Simulation summary

Task: estimate the G0W0 and the Bethe-Salpeter equation, for the lowest exciton, which may be dark or indirect result for Pr3Ga3Ge2O10S3 (P-62c) (on the r2SCAN structure) (remark: 4f levels left out).
Answer: computed opt. band gap 4.98 eV